Compound & Symmetry & System & Method & Result \\
\hline
Ni4SbAs3 & P-6m2 & - & r²SCAN & bulk modulus 141 GPa \\
CS2 & P42/mnm & at 1 GPa & HSE & electron effective mass 0.89 electron masses \\